1. Hf2PdP2 [P63/mmc]: r2SCAN energy above hull 112 meV/atom, cohesive energy 5.85 eV/atom, states at Fermi level 0.18 per eV per atom, unenhanced Sommerfeld coefficient 2.05 mJ/(mol K²), density 10.31 g/cm³, formation energy with spin-orbit coupling -1.127 eV/atom
2. Ti3Nb4V2 [P-1]: r2SCAN energy above hull 68 meV/atom, cohesive energy 5.41 eV/atom, states at Fermi level 1.31 per eV per atom, unenhanced Sommerfeld coefficient 27.81 mJ/(mol K²), density 6.71 g/cm³
3. Pr2Pt2In [P4/mbm]: r2SCAN (remark: 4f levels left out) energy above hull 33 meV/atom, states at Fermi level 0.61 per eV per atom, unenhanced Sommerfeld coefficient 7.25 mJ/(mol K²), density 10.78 g/cm³, formation energy with spin-orbit coupling -1.074 eV/atom
4. Ag3FeBr2F6 [C2]: r2SCAN+U energy above hull 58 meV/atom, states at Fermi level 0.36 per eV per atom, unenhanced Sommerfeld coefficient 10.1 mJ/(mol K²), density 5.23 g/cm³